Simulation summary

r2SCAN+D4 run on orthorhombic ordered Ba0.5Sr0.5O (Cmmm) finished: unit cell volume (16 atoms) = 396.5 Å³
PBEsol run on monoclinic Ba4AgP (P2/m) finished: volume of the unit cell = 287.0 Å³, number of atoms in the cell = 6
rigid-ion Morse (force field) run on orthorhombic ordered Mg0.25Zn0.75O (Cmcm) finished: volume of the conventional unit cell (32 atoms) = 392.4 Å³
LDA run on zinc-blende mercuric telluride (remark: doubtful) finished: cell volume V (Z = 4) = 266.0 Å³